Computed values

1. rhombohedral Ca₃UO₆ (No. 148), T/K = 300: r²SCAN cubic anharmonicity of the forces at classical thermal amplitudes as a percentage of the harmonic term 14, percent of heat-carrying phonon scattering due to four-phonon processes 3, 100 × κC/(κP + κC) 7
2. In2Ga2AsSbP2 (Pm), at 0.5 GPa: HSE06 lowest Γ-point phonon frequency excluding acoustic modes (imaginary reported as negative) 49.18 cm⁻¹
3. amorphous B₀.₅₁Mg₀.₂₆Si₀.₁₃Ca₀.₁O₁.₃₈₅: r2SCAN+rVV10 (remark: a learned potential made the glass) dielectric constant (electronic part) 2.49, ε(0) 6.48
4. rhombohedral NaBiSe₂ (No. 166): WC calculated lowest direct bandgap 1.210 eV
5. tetragonal Ti₂NiRuSb₂ (No. 122): r²SCAN max. EO coefficient rij 1.38 pm/V, max. electro-optic FOM (n³r) 121 pm/V, highest n³r normalized by the relative permittivity in the field direction 4.11 pm/V
6. Mn3Ni (Pmmn): r2SCAN + spin-orbit coupling orbital moment per Ni atom (M ∥ a) 0.034 μB, μ_orb of Ni (spins ∥ b) 0.030 μB
7. orthorhombic Sr₂SiSe₂S₂ (No. 40): a thermal average over PBEsol's bands (fitted to HSE06's, with spin-orbit coupling) HSE06 conductivity effective mass of electrons 0.717 m_0, hole conductivity effective mass (HSE06 bands) 1.303 m_0
8. CaTiN2 (I-42d), on the lattice of CaSnN2: PBEsol lowest Γ-point phonon frequency excluding acoustic modes (imaginary reported as negative) 63.31 cm⁻¹, ⟨ε∞⟩ 7.151, n_avg (long-wavelength limit, mean over directions) 2.674
9. rhombohedral Ba₄Bi₃TeO₁₂ (No. 148): r2SCAN+rVV10 smallest principal value of ħω_p 0.35 eV, median-to-maximum ratio of the plasma frequencies along the three principal axes 1, flat-surface solar absorptance 83 %, visible light transmittance of a film 200 nm thick 39 %, −ε1/ε2 at 555 nm 0.00, reflectance (555 nm) 16 %
10. rutile MoO2 (P42/mnm), (101) surface, 5.2 Å film: vdW-DF2 WF 5.0 eV; vs measured: MoO2 (P21/c): work function 5.9 eV (photoemission spectroscopy)
11. Fm-3m Rh (111)/P-3m1 CaZn₂As₂ (0001): r2SCAN+rVV10 (remark: this method failed a lab check: work of separation) ideal work of separation 2.29 J m⁻²
12. monoclinic HfO₂, Cuᵢ-In_Hf associate: HSE06 (remark: shallow levels aren't counted) q_max (most positive stable charge) 2 e
13. trigonal BaSrAg₂P₂ (No. 164): r2SCAN+rVV10 formation energy -0.9 eV atom⁻¹
14. BaRh2Ge4S6 (Pbca): r²SCAN average second-order on-site IFC of Ba atoms 56 N/m, average second-order on-site IFC of Rh atoms 268 N/m, average second-order on-site IFC of Ge atoms 195 N/m, average second-order on-site IFC of S atoms 140 N/m
15. monoclinic SrAlCr₂O₈ (No. 8): HSE06 size of the largest magnetic moment inside any chromium atomic sphere 0.71 μB
16. rhombohedral Ti₇Mn₈Ga (No. 160): r²SCAN calculated density 5.92 g cm⁻³, cohesive energy per atom 3.99 eV atom⁻¹, density of states at the Fermi level 1.06 per eV per atom